We ran HISS on hexagonal MnNiSi (remark: doubtful) and found that its cell volume V is 74.89 Å³ and its number of formula units Z is 2.

We ran rVV10 on C16H22N2O4S (P1) and found that its unit cell volume is 415.0 Å³ and its number of formula units Z is 1.

When hexagonal AuLaO2 (P6_3/mmc) is calculated with MACE-MPA-0 (machine-learned potential), the unit cell volume (Z = 2) is 132.5 Å³.

We ran r²SCAN+D3(BJ)-ATM on tetragonal Sn2HfO4 (P4_2/mbc) and found that its cell volume V (28 atoms) is 476.5 Å³.

When rhombohedral FeAuF6 (R32) is calculated with r²SCAN+rVV10, the volume of the conventional unit cell (hexagonal axes, 72 atoms) is 1015 Å³.

We ran SevenNet-l3i5 (machine-learned potential) on TaReB4 (P-6m2) and found that its unit cell volume (Z = 2) is 113.4 Å³.

We ran r2SCAN on monoclinic Pb2TeO5 (C2/c) and found that its cell volume (Z = 4) is 474.9 Å³.

We ran PET-MAD-S 1.6 (machine-learned potential) on orthorhombic LuMoN3 (Ama2) and found that its unit-cell volume (Z = 4) is 281.5 Å³ and its volume per atom is 14.08 Å³.

We ran PBE on tetragonal WNiGe (P4/nmm) and found that its volume of the unit cell is 82.92 Å³ and its number of formula units Z is 2.

We ran PBE on hexagonal Co2PdNiP2 (P-62m) and found that its volume of the conventional unit cell (Z = 3) is 212.7 Å³ and its volume per atom is 11.81 Å³.

We ran r²SCAN+rVV10 on hexagonal Cd(OH)Cl (P6_3mc) and found that its unit cell volume (Z = 2) is 117.8 Å³.

We ran PET-OMAD-S (machine-learned potential) on beta-PbO2 (P42/mnm) and found that its volume of the conventional unit cell (Z = 2) is 85.83 Å³.